First-principles data

formula	space group	method	remark	result
zinc-blende silver iodide	-	r2SCAN+SOC	-	σ/τ (undoped, 900 K) 0.00024 ×10¹⁸ per Ω m s
MoS6W2	P3m1, no. 156	r2SCAN+SOC	The undoped crystal's own electrons and holes change the coefficient by 10 μV/K or more up to 10¹⁸ per cm³ at 900 K, and the second set's often at heavier doping and lower temperature too. Those values hang on the gap, and on giving electrons and holes the same relaxation time. r2SCAN usually makes a gap too narrow. HSE06 gives these bands a gap of 1.35 eV	σ/τ (undoped, 600 K) 0.00035 ×10¹⁸ per Ω m s; σ/τ (undoped, 900 K) 0.015 ×10¹⁸ per Ω m s
GeSc4Te4	C2/m, no. 12	HSE06+SOC	-	relaxation-time-normalized electrical conductivity of the undoped crystal along its most conductive axis at 300 K 30 ×10¹⁸ per Ω m s; relaxation-time-normalized electrical conductivity of the undoped crystal along its most conductive axis at 600 K 32 ×10¹⁸ per Ω m s; relaxation-time-normalized electrical conductivity of the undoped crystal along its most conductive axis at 900 K 34 ×10¹⁸ per Ω m s; undoped σ/τ along the second-best conducting axis at 300 K 27 ×10¹⁸ per Ω m s; undoped σ/τ along the second-best conducting axis at 600 K 30 ×10¹⁸ per Ω m s; undoped σ/τ along the second-best conducting axis at 900 K 34 ×10¹⁸ per Ω m s
AgMgTe3Y	P21/m, no. 11	HSE06+SOC	-	relaxation-time-normalized electrical conductivity of the undoped crystal along its most conductive axis at 600 K 0.0012 ×10¹⁸ per Ω m s; relaxation-time-normalized electrical conductivity of the undoped crystal along its most conductive axis at 900 K 0.042 ×10¹⁸ per Ω m s; undoped σ/τ along the second-best conducting axis at 600 K 0.00087 ×10¹⁸ per Ω m s; undoped σ/τ along the second-best conducting axis at 900 K 0.026 ×10¹⁸ per Ω m s; electrical conductivity divided by relaxation time (undoped, third-best conducting axis, 600 K) 0.00026 ×10¹⁸ per Ω m s; electrical conductivity divided by relaxation time (undoped, third-best conducting axis, 900 K) 0.0084 ×10¹⁸ per Ω m s
enargite-type copper selenophosphate	-	r2SCAN+SOC	The undoped crystal's own electrons and holes change the coefficient by 10 μV/K or more up to 10¹⁹ per cm³ at 600 K and up to 10²⁰ at 900 K, and the second set's often at heavier doping and lower temperature too. Those values, of which some even have their sign reversed, hang on the gap, and on giving electrons and holes the same relaxation time. r2SCAN usually makes a gap too narrow. HSE06 gives these bands a gap of 1.02 eV	σ/τ (undoped, 300 K) 0.0023 ×10¹⁸ per Ω m s; σ/τ (undoped, 600 K) 0.13 ×10¹⁸ per Ω m s; σ/τ (undoped, 900 K) 0.80 ×10¹⁸ per Ω m s
MgRuSn4	I4/mcm	HSE06+SOC	-	σ/τ (undoped, 300 K) 140 ×10¹⁸ per Ω m s; σ/τ (undoped, 600 K) 150 ×10¹⁸ per Ω m s; σ/τ (undoped, 900 K) 160 ×10¹⁸ per Ω m s
Sb2S3	P21/m	r2SCAN+SOC	The undoped crystal's own electrons and holes change the coefficient by 10 μV/K or more up to 10¹⁸ per cm³ at 900 K, and the second set's often at heavier doping and lower temperature too. Those values hang on the gap, and on giving electrons and holes the same relaxation time. r2SCAN usually makes a gap too narrow	relaxation-time-normalized electrical conductivity of the undoped crystal along its most conductive axis at 600 K 0.00060 ×10¹⁸ per Ω m s; relaxation-time-normalized electrical conductivity of the undoped crystal along its most conductive axis at 900 K 0.034 ×10¹⁸ per Ω m s; undoped σ/τ along the second-best conducting axis at 600 K 0.00027 ×10¹⁸ per Ω m s; undoped σ/τ along the second-best conducting axis at 900 K 0.018 ×10¹⁸ per Ω m s; electrical conductivity divided by relaxation time (undoped, third-best conducting axis, 600 K) 0.00012 ×10¹⁸ per Ω m s; electrical conductivity divided by relaxation time (undoped, third-best conducting axis, 900 K) 0.0073 ×10¹⁸ per Ω m s
Sr3GaN3	P63/m	r2SCAN+SOC	The undoped crystal's own electrons and holes change the coefficient by 10 μV/K or more up to 10¹⁹ per cm³ at 900 K, and the second set's often at heavier doping and lower temperature too. Those values, of which some even have their sign reversed, hang on the gap, and on giving electrons and holes the same relaxation time. r2SCAN usually makes a gap too narrow. HSE06 gives these bands a gap of 1.43 eV	σ/τ (undoped, 600 K) 0.0021 ×10¹⁸ per Ω m s; σ/τ (undoped, 900 K) 0.066 ×10¹⁸ per Ω m s
Tl2SnAs2S6	P-3	HSE06+SOC	-	σ/τ (undoped, 900 K) 0.00039 ×10¹⁸ per Ω m s
matlockite-type lead fluoroiodide	-	r2SCAN+SOC	-	undoped conductivity σ along lattice vector a divided by scattering time τ at 900 K 8.6e-05 ×10¹⁸ per Ω m s; intrinsic electrical conductivity in the c direction divided by the relaxation time at 900 K 4e-05 ×10¹⁸ per Ω m s
delafossite AgInO2	R-3m	r2SCAN+SOC	The undoped crystal's own electrons and holes change the coefficient by 10 μV/K or more up to 10¹⁸ per cm³ at 600 K and up to 10¹⁹ at 900 K, and the second set's often at heavier doping and lower temperature too. Those values, of which some even have their sign reversed, hang on the gap, and on giving electrons and holes the same relaxation time. r2SCAN usually makes a gap too narrow. HSE06 gives these bands a gap of 1.61 eV	σ/τ (undoped, 600 K) 0.014 ×10¹⁸ per Ω m s; σ/τ (undoped, 900 K) 0.22 ×10¹⁸ per Ω m s
AsCaFZn	P4/nmm, no. 129	r2SCAN+SOC	-	σ/τ (undoped, 900 K) 0.0017 ×10¹⁸ per Ω m s
cadmium selenide (CdSe)	P63mc, no. 186	HSE06+SOC	-	σ/τ (undoped, 900 K) 0.00072 ×10¹⁸ per Ω m s
Se3Sn	P21/m, no. 11	r2SCAN+SOC	The undoped crystal's own electrons and holes change the coefficient by 10 μV/K or more up to 10²⁰ per cm³ at 300 K, up to 10²⁰ at 600 K and up to 10²¹ at 900 K, and the second set's often at heavier doping and lower temperature too. Those values hang on the overlap, and on giving electrons and holes the same relaxation time. r2SCAN can close a real gap. HSE06 gives these bands no gap	relaxation-time-normalized electrical conductivity of the undoped crystal along its most conductive axis at 300 K 56 ×10¹⁸ per Ω m s; relaxation-time-normalized electrical conductivity of the undoped crystal along its most conductive axis at 600 K 61 ×10¹⁸ per Ω m s; relaxation-time-normalized electrical conductivity of the undoped crystal along its most conductive axis at 900 K 69 ×10¹⁸ per Ω m s; undoped σ/τ along the second-best conducting axis at 300 K 49 ×10¹⁸ per Ω m s; undoped σ/τ along the second-best conducting axis at 600 K 55 ×10¹⁸ per Ω m s; undoped σ/τ along the second-best conducting axis at 900 K 65 ×10¹⁸ per Ω m s
Si3Sr5	I4/mcm, no. 140	HSE06+SOC	-	σ/τ (undoped, 300 K) 14 ×10¹⁸ per Ω m s; σ/τ (undoped, 600 K) 18 ×10¹⁸ per Ω m s; σ/τ (undoped, 900 K) 23 ×10¹⁸ per Ω m s
ZrAs2	Pnma	HSE06+SOC	-	intrinsic electrical conductivity in the c direction divided by the relaxation time at 300 K 26 ×10¹⁸ per Ω m s; intrinsic electrical conductivity in the c direction divided by the relaxation time at 600 K 29 ×10¹⁸ per Ω m s; intrinsic electrical conductivity in the c direction divided by the relaxation time at 900 K 33 ×10¹⁸ per Ω m s